* La₂Y₃PdPt intermetallic [P-1]: DFT-PBEsol cell volume (14 atoms) 378.2 Å³
* Y₂ScRh₃ intermetallic [P4/mmm]: DFT-HSE06 unit cell volume (6 atoms) 112.1 Å³
* Bi1 I1 Te1 [Pnma]: vdW-DF3-opt2 conventional cell volume 438.0 Å³, number of atoms in the cell 12
* alpha-Pt₂Si: DFT-PBE conventional cell volume 95.24 Å³, number of atoms in the cell 6, volume per atom 15.87 Å³
* lithium yttrium telluride (LiYTe₂) [P-3m1]: r2SCAN+rVV10 unit cell volume (Z = 1) 113.1 Å³, volume per atom 28.27 Å³
* V2WMo [Fm-3m]: DFT-PBEsol cell volume V 225.2 Å³, number of formula units Z 4
* barite-type BaBeF₄: DFT-r2SCAN conventional cell volume 328.8 Å³, number of atoms in the cell 24, volume per atom 13.70 Å³
* TbNbRu₂ intermetallic [Fm-3m]: DFT-r2SCAN cell volume 278.2 Å³, number of formula units Z 4, volume per atom 17.39 Å³
* scandium nickel gallium silicide (Sc₂NiGaSi₅) [Amm2]: DFT-r2SCAN volume of the conventional unit cell 290.9 Å³, number of formula units Z 2
* Al3 As2 B3 P4 [P3m1]: r2SCAN-L cell volume V 200.2 Å³, number of formula units Z 1, volume per atom 16.68 Å³
* AlB2-type LuB₂: DFT-PBEsol unit-cell volume (Z = 1) 32.74 Å³
* sodium iridium oxide (Na₄IrO₄) [I4/m]: DFT-r2SCAN volume of the conventional unit cell (18 atoms) 237.4 Å³
* β-HfB₂O₅: r2SCAN+rVV10 volume of the conventional unit cell (Z = 4) 269.8 Å³, volume per atom 8.430 Å³
* Cd5S3Te2 [Imm2]: DFT-PBEsol conventional cell volume 561.6 Å³, number of formula units Z 2
* sodium magnesium yttrium iodide (NaMgYI₆) [P312]: SevenNet-l3i5+D3(BJ) (machine-learned potential) cell volume (9 atoms) 335.5 Å³, volume per atom 37.28 Å³
* WNi5Rh6 [C2/m]: DFT-r2SCAN unit cell volume 306.0 Å³, number of formula units Z 2
* TaWCoBi intermetallic [Cmcm]: DFT-r2SCAN volume of the unit cell 306.9 Å³, number of formula units Z 4, volume per atom 19.18 Å³
* indium aluminum telluride (InAlTe₃) [R3m]: r2SCAN+D3(BJ) unit-cell volume (hexagonal axes, Z = 3) 435.5 Å³
* barium strontium zinc arsenide (BaSrZnAs₂) [Cmc2₁]: PET-OMat-S (machine-learned potential) unit cell volume 592.4 Å³, number of formula units Z 4
* Na5 P3 Si1 [P2₁/c]: DFT-HSE06 volume of the unit cell (36 atoms) 753.5 Å³
* gold gallium telluride (AuGaTe₂) [I-42d]: DFT-PBEsol cell volume (Z = 4) 471.8 Å³
* H4 N2 Sr1 [I4₁/amd]: DFT-r2SCAN cell volume (28 atoms) 328.8 Å³
* BaPdGaSi2 [I4mm]: rev-vdW-DF2 volume of the conventional unit cell 210.2 Å³, number of atoms in the cell 10
* Nb₂WCo₉ intermetallic [P4/mmm]: DFT-r2SCAN volume of the unit cell 140.2 Å³, number of formula units Z 1, volume per atom 11.68 Å³
* indium aluminum oxide (InAlO₃) [R-3c]: DFT-r2SCAN unit cell volume (hexagonal axes) 297.5 Å³, number of formula units Z 6
* Ca2 Nb1 O10 Sc1 Si2 [P-1]: PBE0 unit-cell volume (16 atoms) 196.0 Å³, volume per atom 12.25 Å³
* Ge1 Pb1 Si2 [Cm]: DFT-r2SCAN conventional cell volume 402.8 Å³, number of atoms in the cell 16
* zirconium sulfide (ZrS₂) [R-3m]: vdW-DF2 cell volume V (hexagonal axes) 227.5 Å³, number of atoms in the cell 9
* PtNi intermetallic [R-3m]: DFT-PBEsol unit cell volume (hexagonal axes) 78.16 Å³, number of formula units Z 3
* europium protactinium cobalt hydride (EuPaCo₂H₆) [P4/mmm]: DFT-r2SCAN unit-cell volume (10 atoms) 92.90 Å³, volume per atom 9.290 Å³
* Cd1 Mg2 S3 Se1 Zn1 [Cm]: vdW-DF-C09 unit cell volume 376.6 Å³, number of formula units Z 2
* O1 Sc1 Si1 [R-3m]: vdW-DF2 cell volume (hexagonal axes) 281.4 Å³, number of formula units Z 6